Simulation summary

We ran r2SCAN+rVV10 on the Ag3PSe4(010)/Ag2BaSnS4(010) interface and found that its ideal work of separation is 0.381 J m⁻², its shortest distance across the interface is 2.61 Å and its interfacial dipole shift is -0.0757 eV.
We ran r2SCAN+rVV10 on the Bi2MgO6(100)/CdO(100) interface and found that its ideal work of separation is 0.76 J m⁻² and its shortest distance across the interface is 2.36 Å.